Calculated properties

CoFe3O6 (P-1) by HSE → net moment 1.0 μB/formula unit
Eu₃Cu₂P₂N (R-3m) by r²SCAN → net moment 20.30 μB/formula unit
NiTh2N3 (Immm) by r²SCAN (remark: the magnetic order is undecided) → net moment 0.00 μB/formula unit
PuGe2 (P6/mmm) by rMS-RPBEl (remark: not the ground state) → net moment 5.57 μB/formula unit
quadruple perovskite LuCu₃Fe₄O₁₂ by GGA-PBE → net moment 10.37 μB/formula unit
CaCu2S2 (R3m) by HSE → net moment 0.00 μB/formula unit
triberyllium dinitride (R-3m) by r²SCAN → net moment 0.00 μB/formula unit
GaPHF (P-3m1) by r2SCAN+rVV10 → net moment 0.00 μB/formula unit
Zr2PtGe (P21/m) by r²SCAN → net moment 0.00 μB/formula unit
NiAsO4 (I41md) by TM → net moment 1.00 μB/formula unit
KFeF₆ (R-3) by WC (remark: another spin order may be lower) → net moment 3.00 μB/formula unit
BiHg₂Zr₄N₃ (P-3m1) by r²SCAN → net moment 0.00 μB/formula unit
YNi₄Si (Cmmm) by r²SCAN → net moment 0.00 μB/formula unit
Y₆O (Pnma) by r²SCAN → net moment 0.00 μB/formula unit
CaCd2As2 (P-3m1) by r2SCAN+rVV10 → net moment 0.00 μB/formula unit
Co3Pd (Pmmn) by r²SCAN (remark: another spin order may be lower) → net moment 5.95 μB/formula unit